Ni2PCl [P-4m2, tetragonal] was studied in DFT-PBE, where its volume of the unit cell (Z = 1) equals 63.69 Å³.

Within PBEsol+D3(BJ), Ca2SbI [P3m1, trigonal] is found to have a conventional cell volume (4 atoms) of 143.8 Å³.

Within DFT-r2SCAN, PtTiO4 [P21/m] is found to have a unit cell volume of 138.0 Å³ and a number of formula units Z of 2.

Within r²SCAN+rVV10, WMoZr8Ge6 [I-42m, tetragonal] is found to have a unit cell volume (32 atoms) of 585.9 Å³ and a volume per atom of 18.31 Å³.

Within r²SCAN+rVV10, Be2ZnMgTe4 [C2221, orthorhombic] is found to have a unit-cell volume of 878.4 Å³ and a number of atoms in the cell of 32.

In5Ir [Pmma, orthorhombic] was studied in DFT-r2SCAN, where its cell volume V (Z = 2) equals 273.8 Å³.

NbNiAl2 [I-4m2] was studied in DFT-r2SCAN, where its conventional cell volume (Z = 2) equals 116.5 Å³ and its volume per atom equals 14.56 Å³.

orthorhombic PbCsBr3 was studied in revTPSS, where its volume of the conventional unit cell (Z = 4) equals 821.4 Å³.

Within r²SCAN+rVV10, Al2Ge2TeSe [P2/m, monoclinic] is found to have a unit-cell volume of 315.0 Å³ and a number of formula units Z of 2.

Within DFT-r2SCAN, FeCoSr4N4 [P21/m, monoclinic] is found to have a volume of the unit cell of 1124 Å³ and a number of formula units Z of 6.

Within HSEsol, CdMg2Se3 [Cc, monoclinic] is found to have a volume of the conventional unit cell (Z = 4) of 636.5 Å³ and a volume per atom of 26.52 Å³.

Within DFT-r2SCAN, Ag2RbF6 [Aea2, orthorhombic] is found to have a volume of the unit cell (Z = 4) of 574.2 Å³.

Within DFT-PBE, A15 Nb3Si [Pm-3n] is found to have a unit cell volume of 133.2 Å³ and a number of atoms in the cell of 8.

BiAu3Te4 [C2/m, monoclinic] was studied in DFT-r2SCAN, where its conventional cell volume equals 442.7 Å³ and its number of atoms in the cell equals 16.

Ru3Co [Pmm2] was studied in DFT-PBEsol, where its unit cell volume equals 50.33 Å³ and its number of atoms in the cell equals 4.

Au2TlKSe4 [P4/m, tetragonal] was studied in r²SCAN+rVV10, where its unit-cell volume equals 214.6 Å³, its number of atoms in the cell equals 8 and its volume per atom equals 26.83 Å³.

Within DFT-PBE, Ge3C [P3m1, trigonal] is found to have a cell volume of 73.05 Å³ and a number of formula units Z of 1.

Cu4BaP2 [R-3m, rhombohedral] was studied in DFT-r2SCAN, where its cell volume V (hexagonal axes) equals 349.1 Å³ and its number of atoms in the cell equals 21.

Ta3O7F [Cmmm, orthorhombic] was studied in DFT-r2SCAN, where its cell volume equals 265.1 Å³ and its number of formula units Z equals 2.

Co5Al4Ge [P4/mmm] was studied in MACE-MPA-0 (machine-learned potential), where its volume of the conventional unit cell (10 atoms) equals 116.2 Å³ and its volume per atom equals 11.62 Å³.

Ru3WGe4 [R3, rhombohedral] was studied in DFT (LDA), where its unit-cell volume (hexagonal axes, 24 atoms) equals 341.9 Å³.

Within DFT-HSE06, TiZrAs2 [P-6m2, hexagonal] is found to have a volume of the unit cell of 148.2 Å³ and a number of atoms in the cell of 8.

Within r²SCAN+U, CaCo3O13P3 [P21/m, monoclinic] is found to have a unit cell volume (Z = 2) of 466.4 Å³ and a volume per atom of 11.66 Å³.

Within SevenNet-l3i5 (machine-learned potential), AgRu2Ti [Fm-3m, cubic] is found to have a volume of the conventional unit cell (Z = 4) of 246.2 Å³.